Crystal  Symmetry  Method  Remark  Result
C₁₂H₁₂N₂O₁₆Yb₂  P-1  r2SCAN+rVV10  -  unit cell volume 421.1 Å³; number of atoms in the cell 44
Rb2NiO3  C2/c  r2SCAN+U  -  unit cell volume (24 atoms) 397.9 Å³
Se₂S  C2  LDA  -  unit cell volume (Z = 2) 131.0 Å³; volume per atom 21.83 Å³
Bi6WO12  R-3  r2SCAN  -  unit cell volume (hexagonal axes) 884.1 Å³; number of formula units Z 3
Ba2BiTaO6  Amm2  PBEsol  -  unit cell volume 332.2 Å³; number of formula units Z 2
CuAgCl₂  P3m1  SevenNet-0 (machine-learned potential)  -  unit cell volume (4 atoms) 92.06 Å³
CrMoW₂C₄  Pmm2  PBEsol  -  unit cell volume 78.29 Å³; number of formula units Z 1
Al₂₃B₅₀  P-1  r2SCAN  -  unit cell volume 624.2 Å³; number of formula units Z 1
Ir₄Ru₃B₅  P-6m2  r2SCAN  -  unit cell volume 132.0 Å³; number of atoms in the cell 12
CuSrO₂  Cmcm  HSE06  -  unit cell volume 229.2 Å³; number of atoms in the cell 16
AlNiSc₂  P4/mmm  PBEsol  -  unit cell volume (Z = 1) 68.33 Å³; volume per atom 17.08 Å³
Sc3Hf6Co8  P2/m  r2SCAN  -  unit cell volume 550.5 Å³; number of formula units Z 2
PtPdZnSi₂  C2  r2SCAN  -  unit cell volume (10 atoms) 160.3 Å³
Ni₃Ru₃WTi  P-4m2  PET-OMat-S (machine-learned potential)  -  unit cell volume (Z = 1) 104.6 Å³
SnZnNa₂S₄  I-42m  r2SCAN  -  unit cell volume (Z = 2) 395.8 Å³
CuAgCs₂O₂  C2/m  r2SCANh  -  unit cell volume (Z = 2) 335.3 Å³
Sc5AlN6  R32  TPSS  -  unit cell volume (hexagonal axes) 467.0 Å³; number of formula units Z 3
Ta2MoCo5  Pmmm  PET-OMat-S (machine-learned potential)  -  unit cell volume (8 atoms) 102.6 Å³
Ga₃Cs₃Sb₂AsH₃  R3  optB88-vdW  -  unit cell volume (hexagonal axes) 995.9 Å³; number of atoms in the cell 36
NiWB₂  Pnma  LDA  -  unit cell volume (16 atoms) 141.4 Å³; volume per atom 8.840 Å³
NiCo₄Ir₂  Imm2  PBEsol  doubtful: it relaxed to a cell whose proportions differ from the given one's by over 8%  unit cell volume 160.4 Å³; number of formula units Z 2
GaTaO4  Cmmm  LDA  -  unit cell volume (12 atoms) 128.1 Å³
MgCa₂TeS₂  Immm  SevenNet-0 (machine-learned potential)  -  unit cell volume (12 atoms) 292.1 Å³; volume per atom 24.35 Å³
Ti₂GeO₃  Cmc2₁  r2SCAN+U  -  unit cell volume (Z = 24) 1888 Å³